Calculated properties

compound	space group	experimental value	method	result
Y3CuAu3	Imm2, No. 44	-	r²SCAN	n(Y 4d) per atom summed over filled states 2.1; barycentre of the filled part of the Y 4d band referenced to the Fermi energy -2.42 eV; n(Cu 3d) per atom summed over filled states 9.7; barycentre of the filled part of the Cu 3d band referenced to the Fermi energy -3.03 eV; n(Au 5d) per atom summed over filled states 9.6; barycentre of the filled part of the Au 5d band referenced to the Fermi energy -5.15 eV
gamma′-Ni3Al	Pm-3m	formation enthalpy = -153.1 kJ/mol	PBEsol	formation energy per atom -0.45 eV per atom